First-principles data

At the r2SCAN meta-GGA level, tetragonal BiPd2Hf [P4/mmm] shows an unscreened free-carrier plasma energy ħω_p of 5.05 eV, a smallest principal value of unscreened ħω_p of 3.68 eV, a position of the lowest plasmon resonance of 12.56 eV, a total solar absorptance of an opaque surface of 44 %, a visible transmittance T_vis at a film thickness of 10 nm of 24 % and a width of the energy range where the principal components of Re ε differ in sign of 0.00 eV. At the r2SCAN meta-GGA level, HfZrRh [Cmcm] shows an unscreened free-carrier plasma energy ħω_p of 3.97 eV, a smallest principal value of unscreened ħω_p of 3.41 eV, a position of the lowest plasmon resonance of 13.09 eV, a total solar absorptance of an opaque surface of 41 %, a visible transmittance T_vis at a film thickness of 10 nm of 18 % and a width of the energy range where the principal components of Re ε differ in sign of 0.00 eV. According to r2SCAN meta-GGA, orthorhombic Co2ScB6 [Immm] has an unscreened free-carrier plasma energy ħω_p of 2.88 eV, a smallest principal value of unscreened ħω_p of 1.93 eV, a position of the lowest plasmon resonance of 22.72 eV, a total solar absorptance of an opaque surface of 50 %, a visible transmittance T_vis at a film thickness of 10 nm of 28 % and a width of the energy range where the principal components of Re ε differ in sign of 0.01 eV. According to r2SCAN meta-GGA, Sr2PdAuAs2 [P-6m2] has an unscreened free-carrier plasma energy ħω_p of 3.61 eV, a smallest principal value of unscreened ħω_p of 0.24 eV, a position of the lowest plasmon resonance of 13.27 eV, a total solar absorptance of an opaque surface of 57 %, a visible transmittance T_vis at a film thickness of 10 nm of 38 % and a width of the energy range where the principal components of Re ε differ in sign of 0.35 eV.